Simulation summary

At the r2SCAN level, intermetallic Zr₆CuAl (space group I4/mmm, No. 139) shows a calculated electronic band gap of 0.0 eV.

According to r2SCAN+rVV10, Tl₄Y₃BiS₈ (thallium yttrium bismuth sulfide) (space group R3̄m, No. 166) has a calculated electronic band gap of 1.2 eV.

According to rMS-RPBEl, the (11-20) surface of BaLaTe2 (space group R-3m) (4.6 Å film) has a calculated electronic band gap of 0.0 eV.

At the HSE06 level, ScSbO₄ (space group C2/c, No. 15) shows a calculated electronic band gap of 4.3 eV.

At the r2SCAN+SOC level, CuAgHgGeSe₃Te (space group P1, No. 1) shows a calculated electronic band gap of 0.0 eV.

At the mBJ level, SrCd₂Sb₂ (strontium cadmium antimonide) (space group P3̄m1, No. 164) (on the r2SCAN+rVV10 structure) shows a calculated electronic band gap of 0.6 eV.

According to HSE06, Nowotny–Juza lithium zinc arsenide (-2% uniaxial strain along [110]) has a calculated electronic band gap of 1.5 eV. As measured, unstrained LiZnAs (F-43m) has a band gap of 1.51 eV.

According to HSE06, a random alloy of AgAlSe₀.₂₀₈S₁.₇₉₂ (space group I4̄2d, No. 122) has a calculated electronic band gap of 3.0 eV.

According to HSE06, Fr₂KLaBr₆ (francium potassium lanthanum bromide) (space group Fm3̄m, No. 225) has a calculated electronic band gap of 5.3 eV.

According to r2SCAN+U, KAg23Ni7InF48 (space group P-1) has a calculated electronic band gap of 0.1 eV.

According to r2SCAN, Nb₃AsP₆O₂₄ (space group R3, No. 146) has a calculated electronic band gap of 2.3 eV.

At the r2SCAN+D4 level, Cs₂BaI₄ (cesium barium iodide) (space group C2/m, No. 12) shows a calculated electronic band gap of 3.9 eV.